DFT results

Within HISS, BaScSe2 [No. 166] is found to have a volume of the conventional unit cell (hexagonal axes, 12 atoms) of 316.9 Å³ and a volume per atom of 26.41 Å³.